Simulation summary

1. CaSnNCl [R3m]: PET-MAD-S 1.6 (machine-learned potential) unit cell volume (hexagonal axes) 258.6 Å³, number of formula units Z 3
2. ScB₁₂ [#225]: r²SCAN-L volume of the conventional unit cell (52 atoms) 404.7 Å³, volume per atom 7.782 Å³
3. BaBi₂Co₂O₇ [#5]: PBE+U volume of the conventional unit cell 431.8 Å³, number of formula units Z 2
4. PtNiSi [#216]: DFT (PBEsol) unit-cell volume (12 atoms) 171.3 Å³
5. CdHgSe₂ [#160]: DFT (PBE) volume of the conventional unit cell (hexagonal axes) 362.6 Å³, number of formula units Z 3
6. Ti₄Si₃Ge [#47]: DFT (PBEsol) unit cell volume 232.0 Å³, number of atoms in the cell 16
7. IrSi [P21/c]: HSE06 hybrid DFT conventional cell volume (8 atoms) 108.7 Å³
8. hcp Al [#194]: DFT (PBEsol) unit cell volume (2 atoms) 32.63 Å³